Computed values

Compound  Symmetry  Theory  Result
ReIr$_{3}$  No. 194  DFT-PBEsol  volume of the unit cell (Z = 2) 113.0 Å³; volume per atom 14.13 Å³
La$_{4}$Zn$_{2}$O  No. 139  DFT-r2SCAN  conventional cell volume 377.3 Å³; number of formula units Z 2
SrBaZr$_{2}$O$_{6}$  No. 123  rigid-ion Morse (force field)  cell volume V (10 atoms) 145.8 Å³; volume per atom 14.58 Å³
cubic Laves phase YPt$_{2}$  -  DFT-r2SCAN  volume of the conventional unit cell 447.2 Å³; number of formula units Z 8
BaInP  No. 156  PET-OMAD-S (machine-learned potential)  unit-cell volume (Z = 1) 89.65 Å³
SrTe3O8  C2/c  DFT-r2SCAN  cell volume V (Z = 4) 696.5 Å³; volume per atom 14.51 Å³
LiNCO  R3m  DFT-r2SCAN  cell volume V (hexagonal axes) 129.2 Å³; number of formula units Z 3; volume per atom 10.77 Å³
Rb2Cd(SeO3)2  R-3m  DFT-r2SCAN  volume of the conventional unit cell (hexagonal axes) 565.6 Å³; number of formula units Z 3; volume per atom 17.14 Å³